According to DFT (r2SCAN), titanite-type CaGe2O5 (space group No. 15) has a heat of formation of -2.28 eV/atom.
According to DFT (r2SCAN), Zn7Rh7Sc2 (space group No. 166) has a heat of formation of -0.61 eV/atom.
At the r2SCAN+rVV10 level, Ti2Ca3ON4 (space group No. 71) shows a heat of formation of -1.98 eV/atom.
At the r2SCAN+U level, Mo3Mn4O13 (space group No. 215) shows a heat of formation of -1.91 eV/atom.
At the optB86b-vdW level, Al2MgSb2Se4 (space group No. 164) shows a heat of formation of -0.73 eV/atom.
At the DFT (r2SCAN) level, CuFe2Cr3S8 (space group R3m) shows a heat of formation of -0.82 eV/atom.
According to DFT (r2SCAN), NaLi3S2 (space group Pn-3m) (remark: doubtful: it includes the strain energy of another functional's geometry) has a heat of formation of -1.39 eV/atom.
According to DFT (PBE), caesium hexachloroniobate(V) (CsNbCl6) (space group No. 148) has a heat of formation of -1.56 eV/atom.
According to DFT (r2SCAN), thallium cadmium trifluoride (TlCdF3) (space group No. 160) has a heat of formation of -2.25 eV/atom.
According to DFT (r2SCAN), Suzuki-type Li6MgCl8 (space group Fm-3m) has a heat of formation of -2.09 eV/atom.
According to r2SCAN+rVV10, NaBCl4 (space group No. 121) has a heat of formation of -1.49 eV/atom.
At the PET-OMat-S (machine-learned potential) level, Al2ScY3N6 (space group No. 5) shows a heat of formation of -1.42 eV/atom.